Compound, Space group, Theory, Result
Cs3Bi2V3O12, C2/c, DFT-r2SCAN, ρ_calc 5.35 g cm⁻³; E_compound − E_competing phases -4 meV per atom; cohesive energy per atom 4.99 eV/atom
W(BO3)2, C2/m, r2SCAN+rVV10, hole effective mass along b 1.2 m_e; valence-band hole effective mass at an angle of 5° to a 1.5 m_e; hole effective mass at 5° from the c* axis 15 m_e